Simulation summary

* Ge2 O7 Y2 (P-1): r2SCAN shifted to the HSE06 gap static index of refraction (electronic only) 1.84, high-frequency dielectric constant 3.38, index of refraction n for 589 nm light 1.86, long-wavelength Δn 0.022, birefringence value (Δn) at λ = 589 nm 0.023, V-number 50 [expt.: Ge2 O7 Y2 (P41212): refractive index 1.84]
* full-Heusler Ba<sub>2</sub>HgSn: r2SCAN shifted to the HSE06 gap static index of refraction (electronic only) 6.12, high-frequency dielectric constant 37.4, index of refraction n for 589 nm light 3.35, threshold energy for direct absorption of 1 per micrometer 0.48 eV, theoretical absorption edge offset above E<sub>g</sub> 0.22 eV, threshold energy for direct absorption of 10 per micrometer 0.77 eV
* Be1 Li1 N1 (P2<sub>1</sub>/c): r2SCAN shifted to the HSE06 gap static index of refraction (electronic only) 1.98, high-frequency dielectric constant 3.94, index of refraction n for 589 nm light 2.03, long-wavelength Δn 0.082, birefringence value (Δn) at λ = 589 nm 0.090, V-number 29
* Bi1 O4 Ru1 (C2/c): r2SCAN shifted to the HSE06 gap static index of refraction (electronic only) 3.30, high-frequency dielectric constant 10.9, index of refraction n for 589 nm light 4.30, long-wavelength Δn 0.540, birefringence value (Δn) at λ = 589 nm 1.393, threshold energy for direct absorption of 1 per micrometer 1.56 eV